WMo₂Te₆ (#63) | r²SCAN+rVV10 | cell volume: 924.5 Å³ | number of formula units Z: 4